Calculated properties

When Pt$_5$Ru(110) surface [P4/mmm] (thickness t = 7.7 Å) is calculated with r²SCAN, the surface energy is 2.23 J/m².
When EuHg$_7$S$_8$Se$_8$Zn$_8$(01$\bar{1}$5) surface [R3m] is calculated with r2SCAN+rVV10, the surface energy is 0.50 J/m².
When S$_2$SeY$_2$(100) surface [Pnma] is calculated with r2SCAN+rVV10, the surface energy is 0.76 J/m².
When In$_3$Te(110) surface [P4/mmm] (thickness t = 5.6 Å) is calculated with r²SCAN, the surface energy is 0.28 J/m².
We ran EAM (force field) on 4H-Ag(10$\bar{1}$1) surface (thickness t = 4.2 Å) and found that its surface energy is 0.69 J/m². When Ag (Fm-3m) is measured, the mean surface energy is 1.14 J/m² (crystal-vapour).
When CoCu$_2$Ni(11$\bar{2}$0) surface [R3m] (thickness t = 3.7 Å) is calculated with HSE (remark: doubtful: it includes the strain energy of another functional's geometry), the surface energy is 1.55 J/m².
We ran r²SCAN on Al$_3$N$_2$Sc$_9$(10$\bar{1}$1) surface [P$\bar{3}$m1] and found that its surface energy is 1.40 J/m².
When Heusler AlCo$_2$Ti(210) surface [Fm$\bar{3}$m] is calculated with r²SCAN, the surface energy is 2.89 J/m².
We ran r²SCAN on hexagonal MoP(10$\bar{1}$1) surface and found that its surface energy is 2.11 J/m².
When Fe$_2$PdTi$_3$(110) surface [P4/mmm] (thickness t = 10.1 Å) is calculated with r2SCAN+rVV10, the surface energy is 2.59 J/m².
When the (31-1) surface of Ba2Ir3O8 [C2/m] is calculated with r²SCAN, the surface energy is 0.92 J/m².
When C$_6$Mo$_7$N$_2$Nb$_2$O$_2$(10$\bar{1}$3) surface [P6$_3$/mmc] is calculated with r²SCAN (remark: perhaps lowered by a distortion), the surface energy is 3.07 J/m².
When AsLiSr(010) surface [Pnma] (thickness t = 6.7 Å) is calculated with PBEsol+D3 (remark: doubtful: it includes the strain energy of another functional's geometry), the surface energy is 1.04 J/m².
We ran MACE-MPA-0 (machine-learned potential) on As$_4$Ga$_4$SZn(11$\bar{2}$0) surface [R3m] (thickness t = 7.9 Å) and found that its surface energy is 0.52 J/m².
When the (011) surface of W2Si3O12 [P1] is calculated with r²SCAN, the surface energy is 1.23 J/m².
When monoclinic GeMnO$_3$(001) surface (thickness t = 5.2 Å) is calculated with LDA (remark: not the ground state; doubtful: it includes the strain energy of another functional's geometry), the surface energy is 1.30 J/m².